Simulation summary

HSE06 run on RbMgBi (P4/nmm), (110) plane strained biaxially by -0.75% finished: theoretical band gap = 0.9 eV
LAK run on Ta3W5 (R32) finished: theoretical band gap = 0.0 eV
HSE06 run on AgSbSiO5 (Pnna) finished: theoretical band gap = 3.6 eV
HSE06 run on K2YO6I (Fm-3m), (001) plane strained biaxially by +2% finished: theoretical band gap = 4.1 eV
G0W0 with spin-orbit coupling run on Sr5GeSb2 (Pnma) finished: theoretical band gap = 1.0 eV
HSE06 run on NaRhF4 (P2_1/c) finished: theoretical band gap = 3.2 eV
HSE06 run on Pb2GdSbO6 (C2/m) finished: theoretical band gap = 3.3 eV
HSE06 run on Ti5Zn3 (Cmmm) finished: theoretical band gap = 0.0 eV
HSE06 run on BaSn3S4 (Pm) finished: theoretical band gap = 1.3 eV
HSE06 run on PbCd2MnCl8 (P2/m) finished: theoretical band gap = 4.0 eV
GW (G0W0@r2SCAN) run on SiAsSe3 (R-3) finished: theoretical band gap = 2.0 eV
HISS run on HfTiAu2 (C2/m), +3.6% [100] uniaxial strain, lateral dimensions fixed finished: theoretical band gap = 0.0 eV
r2SCAN+rVV10 run on Rb2K2HgBi2 (R-3m) finished: theoretical band gap = 0.7 eV
PBEsol run on kesterite Cu2ZnSnSe4 (I-4), (110) plane strained biaxially by +1.5% finished: theoretical band gap = 0.0 eV; vs observed: unstrained Cu2ZnSnSe4 (I-4): band gap 1.0 eV (direct)
HSE06 run on NiSeO3 (C2/m) finished: theoretical band gap = 4.1 eV
HSE06 run on elpasolite K2NaScF6 (Fm-3m) finished: theoretical band gap = 9.3 eV
HSE06 run on Eu2NbVO6 (P2_1/c) finished: theoretical band gap = 0.6 eV
HSE06 run on Cu3FeSe4 (P-43m) finished: theoretical band gap = 0.0 eV
HSE06 run on CsK2Ca2Cl7 (I4/mmm) finished: theoretical band gap = 6.4 eV
PBEsol+DMFT run on FeIr3 (Pm-3m), uniaxial strain ε = +1.5% along [110] finished: theoretical band gap = 0.0 eV
r2SCAN+rVV10 run on AgTe2 (Pa-3) finished: theoretical band gap = 0.0 eV
B1WC run on Sn2ZnO2Cl2 (C2/m) finished: theoretical band gap = 3.0 eV
r2SCAN+rVV10 run on C15H15Br2NO4 (P-1) finished: theoretical band gap = 3.3 eV
HSE06 run on Ta8Al (I4/mmm), +1% biaxial (001) strain at constant perpendicular cell length finished: theoretical band gap = 0.0 eV